Simulation summary

trigonal HgZn2Te3 [P3m1, trigonal], +1.2% shear deformation between [1-100] and [11-20] | PET-OMAD-S (machine-learned potential) (remark: without LO-TO splitting) | top zone-centre optical mode 184 cm-1
cubic YScRhNi [F-43m, cubic] | SevenNet-l3i5 (machine-learned potential) (remark: without LO-TO splitting) | top zone-centre optical mode 212 cm-1